DFT results

formula, symmetry, case, method, remark, result
BeCN₂, I-42d, point defect Li_Be, r²SCAN with HSE06 band edges, further charges may be stable, unpaired electrons (charge 0) 1; unpaired electrons (charge -1) 0.00
Mg2SiO4, P-3m1, "Cl on O's site, site 6i at 0.19 0.81 0.22", r²SCAN with HSE06 band edges, -, unpaired electrons (charge +1) 0.00; unpaired electrons (charge 0) 1; unpaired electrons (charge -1) 0.00